{"formula": "MgCd2ZnSe4", "sg": "I-42m", "xc": "r2SCAN+rVV10", "net moment per formula unit [μB]": 0.00}
{"formula": "Mn2FeNi2", "sg": "C2/m", "xc": "BEEF-vdW", "remark": "another spin order may be lower", "net moment per formula unit [μB]": 3.45}
{"formula": "Sr3NiCu2", "sg": "C2/m", "xc": "r2SCAN", "net moment per formula unit [μB]": 0.00}
{"formula": "Hf2Si", "sg": "I4/mcm", "xc": "r2SCAN", "net moment per formula unit [μB]": 0.00}
{"formula": "CaTcSi", "sg": "P4/nmm", "xc": "r2SCAN+rVV10", "remark": "the magnetic order is undecided", "net moment per formula unit [μB]": 0.00}
{"formula": "Co5Pd", "sg": "P-3m1", "xc": "PBEsol", "net moment per formula unit [μB]": 8.63}
{"formula": "Sc5Ni2Cu", "sg": "I4/mcm", "xc": "r2SCAN", "net moment per formula unit [μB]": 0.65}
{"formula": "MnGaB", "sg": "Cmmm", "xc": "r2SCAN", "net moment per formula unit [μB]": 0.00}